DFT results

Compound & Space group & Theory & Result \\
\hline
lanthanum silver oxide (LaAgO3) & Pm-3m & r2SCAN & unit-cell volume (Z = 1) 66.93 Å³ \\
intermetallic RuPb2 & P4/mmm & LDA & cell volume V 67.63 Å³; number of formula units Z 1 \\
intermetallic RhPt2Cu & P4/mmm & r2SCAN & cell volume 56.36 Å³; number of formula units Z 1; volume per atom 14.09 Å³ \\
intermetallic Y3Cu2 & P63/m & PBEsol & conventional cell volume (Z = 2) 230.6 Å³ \\
TiAl3-type Pt3V & - & OFR2 & conventional cell volume (8 atoms) 116.2 Å³ \\
Y3SbP & Pnma & r2SCAN+rVV10 & conventional cell volume 516.6 Å³; number of atoms in the cell 20; volume per atom 25.83 Å³ \\
intermetallic Ta2WAl3 & R-3m & r2SCAN+SOC & volume of the unit cell (hexagonal axes, Z = 3) 287.5 Å³ \\
intermetallic Ba2PtCu & R3m & PBEsol & unit-cell volume (hexagonal axes) 418.3 Å³; number of formula units Z 3 \\